We ran r²SCAN+rVV10 on amorphous Si75Al16B9 oxynitride with 55% N (remark: a learned potential made the glass) and found that its harmonic heat capacity (500 K) is 0.987 J/(g K) and its harmonic heat capacity (600 K) is 1.06 J/(g K).
When CsRb4SnP3 (P21/c) is calculated with HSE06, the calculated least direct gap is 1.56 eV.